Calculated properties

When Ti5Si4 (No. 62) is calculated with r2SCAN, the slope of ω(P) for the highest-energy phonon is 4.6 cm-1/GPa, the −∂ln ν/∂ln V for the topmost phonon mode is 1.39, the lowest mode gamma of vibrations at 50 cm-1 or higher is 0.9 and the bulk modulus is 150 GPa.